DFT results

LiBr·H₂O in Cmcm, p-type transport by r²SCAN with spin–orbit coupling → thermopower at 900 K for a doping level of 1e+18 cm⁻³ 848 μV K⁻¹, thermopower at 900 K for a doping level of 1e+19 cm⁻³ 650 μV K⁻¹, thermopower at 900 K for a doping level of 1e+20 cm⁻³ 452 μV K⁻¹, thermopower at 900 K for a doping level of 1e+21 cm⁻³ 256 μV K⁻¹
Mg₂OSe in Pmmn, F substituting for Se (F_Se) by r²SCAN with HSE06 band edges → (+/0) defect level above the top of the valence band 3.00 eV, (+/0) defect level below the bottom of the conduction band 0.57 eV, (0/-) defect level above the top of the valence band 3.16 eV, (0/-) defect level below the bottom of the conduction band 0.41 eV
BaAgAuGeS₄ in C2 by r²SCAN+rVV10 and r²SCAN (remark: signs depend on the cell's orientation) → piezoelectric coefficient e14 0.13 C/m2, piezoelectric coefficient e16 0.16 C/m2, piezoelectric coefficient e21 -0.01 C/m2, piezoelectric coefficient e22 -0.09 C/m2, piezoelectric coefficient e23 0.08 C/m2, piezoelectric coefficient e25 0.05 C/m2
Sb₂Se in P2/m by r²SCAN+rVV10 → first-neighbor distance r(Sb–Se) 2.87 Å, shortest Sb–Sb distance 3.00 Å
Ga₂HfBr₄Cl₂ in C2/m by r²SCAN+rVV10 → m_h* (22° from c*) 0.73 mₑ, hole effective mass along a direction 3° from [10−1] 1.8 mₑ, hole effective mass along [010] 2.9 mₑ
W₈Al₃B in P422 by DFT-PBEsol → density of states N(E) averaged over approximately E_F ± 0.4 eV 0.651 states/eV per atom
Rb₂NaErF₆ in Fm-3m by DFT-r2SCAN → electric field gradient (EFG) V_zz at rubidium nuclei 0.00 ×10²¹ V/m², electric field gradient (EFG) V_zz at sodium nuclei 0.00 ×10²¹ V/m², electric field gradient (EFG) V_zz at erbium nuclei 0.00 ×10²¹ V/m²
SrTiN₂(001) [P4/nmm] on MoSe₂(0001) [P6₃/mmc] by r²SCAN+rVV10 → ideal work of separation (W_sep) 0.515 J m-2, minimum interfacial distance 3.35 Å, interface dipole potential step ΔV -1.42 eV